First-principles data

manganese iron fluoride MnFeF6 in C2/c
functional: HSE06
net moment: 0.00 μB per formula unit

La3Ru2B2N3 in I4/mmm
functional: r2SCAN
net moment: 0.00 μB per formula unit

layered perovskite Sr2RuO4 in I4/mmm
functional: r2SCAN
remark: the magnetic order is undecided
net moment: 2.00 μB per formula unit

rubidium bismuth fluoride Rb3BiF6 in P-31c
functional: r2SCAN
net moment: 0.00 μB per formula unit

sodium gallium telluride NaGaTe2 in C2/c
functional: r2SCAN
net moment: 0.00 μB per formula unit

palladium boride PdB in P-1
functional: r2SCAN
net moment: 0.00 μB per formula unit

intermetallic Ta5Fe4Cu in P4/mmm
functional: r2SCAN
remark: another spin order may be lower
net moment: 4.06 μB per formula unit

intermetallic Pd4Ag3 in R-3m
functional: r2SCAN
net moment: 0.00 μB per formula unit

Cs2CuTlF6 in Fm-3m
functional: MS1
remark: other calculations of this phase find no net moment
net moment: 2.0 μB per formula unit

MgAgAs-type ErPdSb
functional: PBEsol+SOC
remark: other calculations of this phase find no net moment
net moment: 2.55 μB per formula unit

Sm3Si6N11 in P4bm
functional: r2SCAN
remark: 4f moments left out
net moment: 0.00 μB per formula unit

cesium thorium chloride Cs2ThCl6 in Fm-3m
functional: r²SCAN+rVV10
net moment: 0.00 μB per formula unit

CsYbCl3 in Pm-3m
functional: r²SCAN+rVV10
net moment: 0.00 μB per formula unit

U3Si2 in P4/mbm
functional: r2SCAN
net moment: 0.00 μB per formula unit

TiAsTe4 in Cmc21
functional: r²SCAN+D4
remark: the magnetic order is undecided
net moment: 0.00 μB per formula unit

magnesium nitride Mg3N2 in P-3m1
functional: HSE06
net moment: 0.00 μB per formula unit